Computed values

In2BiP in I-42d by Boltzmann equation in r2SCAN+rVV10 (remark: without scattering by electrons) → lattice thermal conductivity anisotropy ratio κ<sub>max</sub>/κ<sub>min</sub> at room temperature (BTE, r2SCAN) 1.16, 300 K lattice thermal conductivity (LTC) in the lowest-κ direction from r2SCAN Boltzmann transport calculations 4.82 W/m-K, direction-averaged lattice contribution to the thermal conductivity at room temperature from Boltzmann transport theory at the r2SCAN level 5.33 W/m-K
calcium aluminum oxide Ca<sub>6</sub>Al<sub>2</sub>O in C2/m by Boltzmann equation in r2SCAN (remark: without scattering by electrons or spins; metallic, and in good metals electrons carry most of the heat; the lattice part leaves out scattering by electrons, so may be too high) → lattice thermal conductivity anisotropy ratio κ<sub>max</sub>/κ<sub>min</sub> at room temperature (BTE, r2SCAN) 1.36, 300 K lattice thermal conductivity (LTC) in the lowest-κ direction from r2SCAN Boltzmann transport calculations 1.57 W/m-K, isotropic average of the lattice thermal conductivity at room temperature at the r2SCAN level 1.78 W/m-K